First-principles data

DFT-PBEsol predicts that Sn2Bi2Te5 (Cm) has a conventional cell volume (Z = 2) of 605.2 Å³.
DFT (r2SCAN) predicts that Sr3RuO6 (R-3) has a cell volume V (hexagonal axes) of 950.9 Å³ and a number of formula units Z of 6.
r²SCAN+D3(BJ) predicts that AgSeO3 (C2/m, #12) has a unit-cell volume of 313.1 Å³, a number of formula units Z of 4 and a volume per atom of 15.65 Å³.
MACE-MPA-0 (machine-learned potential) predicts that anti-ThCr2Si2-type Gd2BiO2 has a cell volume V of 211.6 Å³, a number of formula units Z of 2 and a volume per atom of 21.16 Å³.